Sr4Y2Cu4Fe2O15 [Fmmm] was studied in r2SCAN+U, where its elastic constant (C11) equals 248 GPa, its elastic constant (C12) equals 130 GPa, its elastic constant (C13) equals 68.3 GPa, its elastic constant (C22) equals 277 GPa, its elastic constant (C23) equals 81.9 GPa and its elastic constant (C33) equals 204 GPa. Rb3KNp2Se6 [C2/m] was studied in r2SCAN+rVV10, where its field gradient Vzz (K) equals 1.91 ×10²¹ V/m², its field gradient's asymmetry (K) equals 0.76, its quadrupole coupling size (K) equals 2.78 MHz and its highest NQR line (K) equals 1.52 MHz. An O_Cl center in TlRe3Se4Cl2 [P-1] (site multiplicity 2, Wyckoff letter i, coordinates 0.08, 0.92, 0.24) was studied in HSE06, where its transition level above valence band (0/-1) equals 0.51 eV and its transition level below conduction band (0/-1) equals 1.68 eV. Ni3Cu [Pmmm] was studied in r²SCAN, where its energy of formation equals 0.0 eV/atom. La2NiRh4P3 [P-4m2] was studied in r²SCAN, where its volume equals 17 Å³/atom. KRbLaSbSe4 [P2/m] was studied in r2SCAN+SOC (remark: doubtful), where its mean electron mass equals 0.31 m_e. La3ScO6 [R-3] was studied in first-order quasi-harmonic phonons in HSE06 (with r2SCAN's k-mesh correction), where its volume at 300 K with vibrations by HSE06 equals 16.57 Å³ per atom and its share of the positive part of the expansion at 300 K that modes with a negative Grüneisen parameter cancel, by HSE06 equals 3 %. Within r²SCAN, NdTmS3 [P21/m] is found to have a distance to the next valence band of 0.05 eV.